* Pa-3 RuSe2(100) on P63/mmc YCuO2(11-22): r²SCAN+rVV10 with HSE06 band edges valence offset (film less substrate) 0.39 eV, conduction offset (film less substrate) -2.31 eV
* zinc tin arsenide (110) with a cadmium germanium arsenide (110) overlayer: r²SCAN+rVV10 with HSE06 band edges valence offset (film less substrate) -0.00867 eV, conduction offset (film less substrate) -0.198 eV